DFT results

Pd₂Y₃Zn₉ in Immm, No. 71 | DFT (r2SCAN) | absorption of a small sphere in water (400 to 700 nm) 24 μm²/μm³ | absorption of a small sphere in water (700 to 1350 nm) 3.8 μm²/μm³
Al₅LuNi₂ in Immm, No. 71 | MACE-MPA-0 (machine-learned potential) | shear modulus (Hill average) 56.16 GPa | Young's modulus (Hill average) 143.0 GPa | Poisson's ratio (Hill average) 0.273 | longitudinal speed of sound in a polycrystal 5.705 km/s | transverse speed of sound in a polycrystal 3.189 km/s | elastic Debye temperature 418.9 K
Si₄V₅ in P4₁2₁2, No. 92 | DFT (r2SCAN) | magnetisation 0.19 T | spin polarisation at Fermi level 28 %
OSc₄Zr in C2/m, No. 12 | DFT (r2SCAN) (remark: the crystal is unstable) | energy given off on taking up solid Mg 0.63 eV per Mg atom